1. Sr2ZnRuO6 [C2/m], (31-1) surface, ending in O over O: r²SCAN magnetic moment within the atomic spheres of the uppermost Ru atoms 0.69 μ_B
2. Cu2CoSnS4 [I-42m]: r²SCAN Weiss constant θ -124 K
3. oldhamite (calcium monosulfide), H interstitial defect (H_i): r2SCAN with HSE06 band edges ε(+1/-1) − Ev 2.21 eV, Ec − ε(+1/-1) 1.21 eV
4. FeGa2 [P4/mmm]: GGA-PBEsol (remark: not the ground state; doubtful; without LO-TO splitting) highest Γ-point phonon frequency 318 cm⁻¹
5. tetragonal Ag2Bi2O2SeS [P4mm]: r2SCAN + SOC (remark: The undoped crystal's own electrons and holes change the coefficient by 10 μV/K or more up to 10¹⁸ per cm³ at 600 K and up to 10¹⁹ at 900 K, and the second set's often at heavier doping and lower temperature too. Those values, of which some even have their sign reversed, hang on the gap, and on giving electrons and holes the same relaxation time. r2SCAN usually makes a gap too narrow. HSE06 gives these bands a gap of 0.92 eV) 300 K thermoelectric power (TEP) without doping -303 uV/K, 600 K thermoelectric power (TEP) without doping -190 uV/K, 900 K thermoelectric power (TEP) without doping -155 uV/K
6. monoclinic CuSi2P3 [Cc], Si on the Cu site (Si_Cu), Δμ at the growth limit of lowest defect ΔHf: r2SCAN with HSE06 band edges (remark: further charges may be stable) formation energy (charge +3, Fermi level at VBM) 0.53 eV, formation energy (charge +1, Fermi level at VBM) 1.44 eV
7. triclinic C13H12CuN2O8 [P-1]: r2SCAN+rVV10 E_above_hull 181 meV atom⁻¹, cohesion energy 5.08 eV atom⁻¹, mass per unit volume 1.91 g/cm^3
8. orthorhombic C13H8I2O [Ccc2]: r2SCAN+rVV10 theoretical band gap 2.74 eV
9. rutile SnO2 [P42/mnm], Ga on Sn's site: HSE (remark: further charges may be stable) zero-phonon energy for electron capture at a centre of charge 0 2.14 eV, relaxation energy for electron capture in charge state 0 1.25 eV, mean phonon energy ħω for electron capture at q = 0 52 meV, lower bound on the Huang–Rhys factor S for electron capture in charge state 0 23.9, classical electron capture barrier ΔEb (initial charge 0) 0.16 eV, vertical emission energy for radiative electron capture by the 0 state 0.89 eV
10. Ba4NiTc2O12 [R-3m]: r2SCAN+U electron effective mass in the ab plane 2.0 m_0, effective mass of electrons along the crystallographic c axis 8.0 m_0
11. sarcopside-type trinickel bis(orthophosphate): Boltzmann equation in r2SCAN+U fraction of the lattice thermal conductivity from wave-like tunneling at 300 K in r2SCAN with a Hubbard U correction 3.9 %, mean fractional phonon linewidth ⟨Γ/ω⟩ at T = 300 K from r²SCAN+U 1.5 %
12. Au4SnP10 [R3m]: r²SCAN average Au vibrational frequency ωav 72 cm⁻¹, average Sn vibrational frequency ωav 111 cm⁻¹, average P vibrational frequency ωav 323 cm⁻¹
13. trigonal Ag2CuAl6 [P-3m1]: PET-OMAD-S (machine-learned potential) ΔHf -0.07 eV atom⁻¹
14. BaScGeF [P4/nmm], +2% biaxial strain in the (110) plane: SevenNet-0 (machine-learned potential) energy difference ΔE with respect to the unstrained lattice 4.863 meV atom⁻¹, mean in-plane stress σ∥ (positive = tensile) 1.528 GPa
15. triclinic Ca5Co3Si4O16 [P-1]: HSE magnitude of the largest Co magnetic moment within atomic spheres 2.65 μ_B
16. Hf2NbGe [P4/mmm]: r²SCAN interband imaginary permittivity ε″ at 3 eV 20, interband imaginary permittivity ε″ at 5 eV 10
17. orthorhombic InSn3 [Immm]: r²SCAN Sn–Sn nearest-neighbor distance 3.02 Å, shortest In–Sn distance 3.03 Å
18. BaSn3S4 [Cmcm]: HSE theoretical smallest direct gap 0.55 eV, theoretical electronic band gap Eg with SOC included 0.57 eV, theoretical SOC-corrected minimum direct gap 0.57 eV
19. tetragonal ZrNi15In4 [P4/mmm]: r²SCAN theoretical band gap 0.00 eV
20. gallium mononitride, interstitial Ta diffusion, q = +2, unpaired electrons: 1: HSE migration barrier in the (0 0 1) plane 1.22 eV
21. monoclinic Th2Cr2C3 [C2/m]: r²SCAN Bader volume averaged over Th sites 21.2 Å3, Bader volume averaged over Cr sites 11.0 Å3, Bader volume averaged over C sites 13.1 Å3
22. trigonal LiPdIO6 [P-31c]: r²SCAN I quadrupolar coupling constant CQ (absolute value) 104 MHz, highest zero-field quadrupole resonance frequency of the I nuclei 31.1 MHz, oxygen electric field gradient (Vzz) -15.5 ×10²¹ V/m², EFG asymmetry parameter η at the O site 0.58, O quadrupolar coupling constant CQ (absolute value) 9.61 MHz, highest zero-field quadrupole resonance frequency of the O nuclei 2.72 MHz
23. rhombohedral TiNiSi4 [R-3m], under uniaxial strain of +1.5% in the [11-20] direction, other dimensions fixed: GGA-PBEsol density of states N(E) averaged over approximately EF ± 0.2 eV 0.362 states/eV per atom, energy difference ΔE with respect to the unstrained lattice 2.305 meV atom⁻¹, uniaxial tensile stress (negative in compression) 3.323 GPa
24. monoclinic Ba2SrSb2 [P21/c]: r2SCAN+rVV10 elastic tensor component C46 3.1 GPa